Simulation summary

Calculations on ZnAl2SnN4 (P-42m) with HSE06 with spin-orbit coupling where it matters, averaged at 300 K, over all directions yield a mean hole mass in HSE06 of 1.07 mₑ. Calculations on Sn2GeI6 (R-3, no. 148) (carriers: holes) with HSE06 with spin-orbit coupling where it matters, averaged at 300 K yield a mean hole mass in HSE06 of 1.10 mₑ. Calculations on rhombohedral CsGeCl3 (R3m) (carriers: holes) with HSE06 with spin-orbit coupling where it matters, averaged at 300 K, over all directions yield a mean hole mass in HSE06 of 0.25 mₑ.